First-principles data

Within r²SCAN, Ni4GaSn in Pmc2_1, orthorhombic is found to have a width of hyperbolic range of 0.00 eV and a mean interband ε2 from 800 to 2500 nm of 51.
CsOsIrP2 in I-4m2, tetragonal was studied in r²SCAN, where its width of hyperbolic range equals 0.35 eV and its mean interband ε2 from 800 to 2500 nm equals 3.3.